Calculations on the (100) surface of Rh5Ru4 (I4/mmm) (8.0 Å slab) with DFT-HSE06 yield a work function Φ of 4.28 eV.